First-principles data

Crystal, Space group, System, Functional, Remark, Result
manganese platinum oxide MnPtO4, No. 2, -, r2SCAN meta-GGA, doubtful: it includes the strain energy of another functional's geometry, formation energy -1.22 eV/atom
pauflerite (VO5S), -, "(101) surface plane, terminated by O over V, from the bulk band edges", HSE06 hybrid DFT, -, CBM depth below vacuum 5.61 eV